Computed values

DFT (r2SCAN) gives Cs₂LiAlCl₆ (space group Fm-3m) a unit cell volume (40 atoms) of 1029 Å³.

vdW-DF gives monoclinic CrCl₃ a unit cell volume (16 atoms) of 386.6 Å³ and a volume per atom of 24.16 Å³.

DFT (r2SCAN) gives BaSn₂P₂ (space group P4₂mc) a unit cell volume of 605.2 Å³ and a number of formula units Z of 4.

SevenNet-0+D3(BJ) (machine-learned potential) predicts that ScInGa2O6 (space group P-3m1) has a unit cell volume (Z = 1) of 114.6 Å³ and a volume per atom of 11.46 Å³.